Q: What does r2SCAN with HSE06 band edges give for the a-ZrO2–crystalline Nb3MoN4 interface, with 7 interfacial O atoms per nm² (remark: a learned potential made the glass; doubtful)?
A: The hole barrier is 2.853 eV.

Task: estimate the HSE06 hybrid DFT result for Ca4TeSeF4 (Cmmm, #65) (biaxial ε_∥ = +3%, (001) plane).
Answer: lowest optical phonon at the zone centre (negative if imaginary) 40.78 cm⁻¹

Q: What does r2SCAN meta-GGA give for KCa2Au4 (I4/mmm, #139)?
A: The energy of formation is -0.6 eV/atom.

Task: estimate the r2SCAN meta-GGA result for K5La4Si4O16F (I-4, #82).
Answer: elastic constant (C16) -10.4 GPa

Q: What does r2SCAN+U give for Zn2CrF6 (P21/c, #14)?
A: The quadrupole coupling size (Cr) is 25.3 MHz and the highest NQR line (Cr) is 13.1 MHz.

Task: estimate the GGA-PBEsol result for VCuAl (P4/nmm, #129).
Answer: volume 13 Å³/atom

Q: What does r2SCAN with HSE06 band edges give for Al on Cu's site in CuHg2AlS4 (I-4) (in the growth that favours it most) (remark: further charges may be stable)?
A: The formation energy with Fermi level at valence band top (charge +2) is -1.23 eV, the formation energy with Fermi level at valence band top (charge +1) is 0.07 eV and the formation energy with Fermi level at valence band top (charge 0) is 1.40 eV.

Task: estimate the r2SCAN+U+rVV10 result for Rb2MoI2Br4 (C2/m, #12).
Answer: theoretical band gap 0.6 eV